compound  space group  method  independent-particle birefringence Δn in the long-wavelength limit  zero-frequency IPA refractive index n(0)
Cl5 Hg4 Sb1  P1, no. 1  r2SCAN+rVV10 with independent particles and HSE06's gap, at long wavelengths  1.088  2.65
Ge1 Hf1 Te4  Cmc2₁, no. 36  r2SCAN+rVV10 with independent particles and G0W0's gap, at long wavelengths  0.577  3.62